Ni<sub>2</sub>Pt<sub>2</sub>Rh (space group C2/m, monoclinic); LDA (remark: doubtful: the smearing may have much effect on the result); electronic density of states near the Fermi level (within about 0.2 eV) 1.972 states/eV per atom; near-E<sub>F</sub> spin polarization -4.07 %; largest atomic spin magnetic moment 0.257 μB
Pd<sub>5</sub>Sn (space group C2/m, monoclinic); PBEsol; electronic density of states near the Fermi level (within about 0.2 eV) 0.585 states/eV per atom
Ag<sub>4</sub>NiPt<sub>5</sub> (space group P4/mmm, tetragonal); PBEsol; electronic density of states near the Fermi level (within about 0.2 eV) 0.804 states/eV per atom; near-E<sub>F</sub> spin polarization -20.68 %; largest atomic spin magnetic moment 0.780 μB; magnetocrystalline anisotropy K per atom (K > 0 for an easy axis) -0.088 meV per atom; magnetocrystalline anisotropy constant K (K > 0 for an easy axis) -0.928 MJ/m³; orbital magnetic moment of the most magnetic element 0.018 μB
CrHf<sub>2</sub>Mn<sub>3</sub> (space group R-3m, rhombohedral), +0.75% [1-100] uniaxial strain; r²SCAN+rVV10 (remark: doubtful); electronic density of states near the Fermi level (within about 0.2 eV) 0.625 states/eV per atom; near-E<sub>F</sub> spin polarization 1.52 %; largest atomic spin magnetic moment 2.775 μB